1. Zn4YSr3 (P4/mmm, No. 123): r2SCAN plasma frequency 3.76 eV, root-mean-square Fermi velocity 4.74 ×10⁵ m/s, ρ_0λ product 18.1 ×10⁻¹⁶ Ω m², ω_p,min 1.78 eV, maximum plasma energy ħω_p 4.43 eV, best-axis ρλ 13.3 ×10⁻¹⁶ Ω m²
2. NbCuS2 (P6_3/mmc, No. 194): r2SCAN calculated direct gap E_g^dir 0.93 eV
3. PdFeTe2 (P-3m1), Cu substituting for Pd, 1 in 9: SevenNet-0 (machine-learned potential) energy of substitution 0.60 eV
4. W3Se2Te4 (P3m1), +0.8% uniaxial strain along [1-100]: LDA electron effective mass 0.45 m_e
5. wurtzite indium(III) phosphide (P6_3mc, No. 186), under uniaxial strain of +1.5% in the [1-100] direction, other dimensions fixed: r2SCAN strain energy E_s 2.109 meV/atom, uniaxial stress (+ tensile, − compressive) 1.745 GPa
6. Ga4Ni5Ca2 (Fmmm, No. 69): r2SCAN C44 42.0 GPa, C55 75.6 GPa, C66 37.4 GPa
7. Ni6MnAs (P4/mmm, No. 123): r2SCAN ρλ along the worst axis 12.9 ×10⁻¹⁶ Ω m², current spin polarisation P 59 %
8. film of cubic Al(100) on cubic Y3Al5O12(100): r²SCAN+rVV10 (remark: this method failed a lab check: work of separation) W_sep 1.36 J m⁻²
9. CuTb2KS4 (001) surface (Cmcm, No. 63), terminated by a half layer of KCuS over S, from the bulk band edges: r2SCAN (remark: 4f levels left out) surface electron affinity 3.52 eV
10. Ni4ScLu (F-43m, No. 216): r2SCAN real permittivity ε′ at 633 nm -17, imaginary part of the dielectric constant at a wavelength of 633 nm 27
11. BiRhMg2O6 (R3, No. 146): PBEsol+DMFT long-time d-shell moment in the paramagnet (maximum over sites) 0.000 μ_B, max. instantaneous d moment 1.146 μ_B
12. AgY3SiS7 (P6_3, No. 173): r2SCAN energy separation between the two highest valence bands 0.00 eV
13. film of hexagonal Zr(10-11) on cubic BAs(110): r²SCAN+rVV10 (remark: this method failed a lab check: work of separation) W_sep 3.23 J m⁻²
14. RhNi6Co (P4/mmm, No. 123): r2SCAN average imaginary part of the interband relative permittivity (800–2500 nm) 40
15. Mo3Re2C (P4132): PBEsol theoretical density 13.81 g cm⁻³, E_compound − E_competing phases 75 meV/atom, density of states at the Fermi energy 0.85 per eV per atom
16. Pt2Ni2W (C2/m, No. 12): r2SCAN C46 -7.4 GPa
17. AuPt3 (110) surface (Pmmm, No. 47), 9.1 Å thick: HSE06 (remark: doubtful: it includes the strain energy of another functional's geometry) surface formation energy 1.42 J m⁻²
18. NbDyB4 (P6/mmm, No. 191): r2SCAN electron-phonon resistivity at 300 K 8.4 uOhm cm
19. film of cubic YP(100) on tetragonal CuInTe2(001): r²SCAN+rVV10 (remark: this method failed a lab check: work of separation) W_sep 0.57 J m⁻²
20. Ga3Mg2Ag2NaS8 (P2, No. 3): r2SCAN formation energy per atom -0.97 eV per atom
21. FeRh5 (P2/m): PBEsol V/N 13.2 Å3/atom
22. YAgSeS (P21): r2SCAN d_NN(Ag–S) 2.62 angstrom, d_NN(Ag–Se) 2.68 angstrom, d_NN(Y–S) 2.75 angstrom
23. NbCaGe (P4/nmm, No. 129): r2SCAN ρλ along the worst axis 89.5 ×10⁻¹⁶ Ω m²
24. BaCoP (Cmce): r2SCAN electric field gradient V_zz at Ba -5.24 ×10²¹ V/m², EFG asymmetry parameter η at the Ba site 0.18, abs(C_Q) for Ba 29.9 MHz, maximum barium nuclear quadrupole resonance (NQR) frequency 15.0 MHz, electric field gradient V_zz at Co -9.20 ×10²¹ V/m², EFG asymmetry parameter η at the Co site 0.50